Si<sub>12</sub>O<sub>23</sub> (space group P1) by r²SCAN -> average volume per atom 14.6 A^3/atom
thorium beryllium silicide (ThBeSi) (space group P-6m2) by r²SCAN -> bulk resistivity at room temperature 12.8 μΩ·cm
hexagonal delafossite copper scandium oxide by PET-OMAD-S (machine-learned potential) -> lowest optical phonon frequency at Γ (imaginary shown as negative) 28.71 cm⁻¹
Ba<sub>4</sub>LiB<sub>3</sub>N<sub>6</sub> (space group R3m) by HSE -> calculated E<sub>g</sub>^dir 3.80 eV